Crystal	Symmetry	Case	Functional	Remark	Result
ZrFeZn	Imma, No. 74	-	DFT (r2SCAN)	-	optical reflectivity R at 450 nm 51 %; optical reflectivity R at 550 nm 54 %; optical reflectivity R at 633 nm 54 %; optical reflectivity R at 650 nm 55 %
RbPb2F7	Cmmm	-	DFT (r2SCAN)	-	imaginary dielectric function ε2 (interband only) at 0.5 eV 3.0; imaginary dielectric function ε2 (interband only) at 0.75 eV 5.4; imaginary dielectric function ε2 (interband only) at 1 eV 1.7; imaginary dielectric function ε2 (interband only) at 1.25 eV 0.85; imaginary dielectric function ε2 (interband only) at 1.5 eV 0.53; imaginary dielectric function ε2 (interband only) at 2 eV 0.12
(100) La2AgCu surface	Pmn21, No. 31	t_film = 7.0 Å	hybrid DFT (HSE06)	-	work function φ 3.03 eV
ZrPd2PtSi4	Pm, No. 6	-	DFT (r2SCAN)	-	average of the 6 shortest interatomic distances from the Pt site 2.470 angstrom
K2Au(HF2)F4	P-1, No. 2	-	DFT (r2SCAN)	-	hole effective mass at 5° from [011] 2.7 m_0; hole mass 6° off the bc-plane normal 18 m_0
Y3RuZn2	P4/mmm, No. 123	-	BEEF-vdW	without LO-TO splitting	ω_max(Γ) 191 cm^-1
NaPdPS4	I4/mcm, No. 140	-	hybrid DFT (HSE06)	-	ion-clamped dielectric constant 4.79; refr. index 2.19; double refraction 0.755; sub-bandgap reflectance 0.139; αel 22.3 Å³ per formula unit
P-doped PdGe(001)/Ge(111) interface (P on Ge site)	-	impurity sheet density 1.2×10¹⁴ cm⁻²	hybrid DFT (HSE06)	a coarse k-mesh; an idealized interface; the same calculation in r2SCAN failed its lab check	n-type SBH modulation by the interfacial dopant, relative to the undoped contact 0.11 eV
Y2Ni2Te	P-6m2	-	DFT (r2SCAN)	-	position of the reflectivity dip 570 nm; reflectance R(λ_dip) 39 %
Ca4TiO5	R-3m	-	r²SCAN+U	-	magnetization M 0.00 μB per atom
CaPt(BO3)2	R-3, No. 148	-	DFT (r2SCAN)	-	Ca-projected mean phonon frequency 218 cm^-1; Pt-projected mean phonon frequency 203 cm^-1; B-projected mean phonon frequency 893 cm^-1; O-projected mean phonon frequency 536 cm^-1
BaYAgSe3	P21/m	-	r²SCAN+rVV10	-	shear modulus G 25.6 GPa; modulus of elasticity 64.9 GPa; Poisson's ratio (μ) 0.27; theoretical density 5.73 g/cm^3; bulk modulus B 45.2 GPa; universal elastic anisotropy index 0.78